DFT results

Calculations on rock-salt SrO in Fm$\bar{3}$m, no. 225 with r²SCAN yield a r2SCAN gap without the coupling of 3.80 eV. In the lab, it shows a band gap of 6.0 eV (NaCl type, approximate).

Calculations on C$_{3}$H$_{4}$N$_{6}$O in P2$_{1}$/c, no. 14 with r²SCAN yield a r2SCAN gap without the coupling of 2.97 eV.